First-principles data

PBEsol gives Mo5 Sn2 V1 (No. 115) a formation energy of -0.04 eV per atom. r2SCAN gives F4 La2 Te1 (No. 166) a formation energy of -3.90 eV per atom. r2SCAN gives Pt1 Se2 Te2 Zr1 (No. 164) (remark: doubtful: it includes the strain energy of another functional's geometry) a formation energy of -0.73 eV per atom. r2SCAN predicts that LuOF (P21/c) has a formation energy of -4.15 eV per atom. r2SCAN+rVV10 gives Cl4 Cs2 F2 Ir1 (No. 12) a formation energy of -1.82 eV per atom. r2SCAN+rVV10 predicts that Bi2 O2 Sr5 (No. 123) has a formation energy of -1.97 eV per atom. rev-vdW-DF2 gives Ag1 C1 N1 S1 (No. 11) a formation energy of 0.24 eV per atom. As measured, Ag1 C1 N1 S1 (thiocyanate, C2/c) has a formation enthalpy of 21 kcal/mol (298 K). PBEsol gives Hf1 Sb1 (No. 194) a formation energy of -0.50 eV per atom. r2SCAN gives Fe2 Rh1 Ti1 (No. 216) a formation energy of -0.35 eV per atom. PBEsol predicts that Ag1 Cd1 Cs1 Te2 (No. 119) has a formation energy of -0.58 eV per atom. r2SCAN gives In1 Pd2 Sr1 (No. 51) a formation energy of -0.67 eV per atom. rVV10 predicts that C6H12N4O8Ge (P-1) has a formation energy of -0.36 eV per atom.